Computed values

At the DFT-PBEsol level, MgSnO2 in Pmmn shows a volume of the unit cell (8 atoms) of 112.6 Å³.
At the DFT (r2SCAN) level, LaSnPt2 in P4/mmm, no. 123 shows a unit cell volume of 85.82 Å³ and a number of formula units Z of 1.
According to DFT (r2SCAN), MgScSe2 in P-3m1, no. 164 has a volume of the conventional unit cell (Z = 3) of 245.3 Å³ and a volume per atom of 20.44 Å³.
According to r²SCAN+D3, RbSbAsF7 in P-1, no. 2 has a unit cell volume of 342.8 Å³ and a number of formula units Z of 2.
According to PET-MAD-S 1.6 (machine-learned potential), LiZnPTe4 in I-4 has a cell volume (Z = 2) of 440.8 Å³.
At the DFT-PBEsol level, HfZrMoN3 in P63mc shows a cell volume (Z = 2) of 131.2 Å³ and a volume per atom of 10.94 Å³.
According to DFT (r2SCAN), Ta4Mn3Fe in Pmmm, no. 47 has a unit cell volume of 113.2 Å³ and a number of formula units Z of 1.
According to r²SCAN+D4, H4POI in Cm has a conventional cell volume (14 atoms) of 239.7 Å³.